DFT results

Crystal  System  Theory  Remark  Result
a-O66.67Sn33.33  Ge incorporated on the Sn site  DFT-HSE06  this method missed its lab check; a learned potential made the glass; only 2 of 6 sites gave a value  spread (1σ) across sites of the vertical defect level above Ev for charge +1 to 0 0.30 eV; spread (1σ) across sites of the vertical defect level above Ev for charge -2 to -1 0.57 eV
a-O63.64La18.18Si18.18  C interstitial  DFT-HSE06  this method missed its lab check; a learned potential made the glass  spread (1σ) across sites of the vertical defect level above Ev for charge -4 to -3 0.41 eV
a-O60Y40  electrons trapped by the film itself  DFT-HSE06  this method missed its lab check; a learned potential made the glass  spread (1σ) across sites of the vertical defect level above Ev for charge -1 to 0 0.22 eV; spread (1σ) across sites of the vertical defect level above Ev for charge -2 to -1 0.23 eV
a-O60Al40  Ag interstitial  DFT-HSE06  this method missed its lab check; a learned potential made the glass  spread (1σ) across sites of the vertical defect level above Ev for charge +2 to +1 0.23 eV; spread (1σ) across sites of the vertical defect level above Ev for charge 0 to +1 0.28 eV; spread (1σ) across sites of the vertical defect level above Ev for charge -1 to 0 0.23 eV